[r2SCAN+rVV10 with HSE06 band edges] Fm-3m NaBr(100) on P63mc InN(11-20): valence offset (film less substrate) = -1.92 eV, conduction offset (film less substrate) = 2.73 eV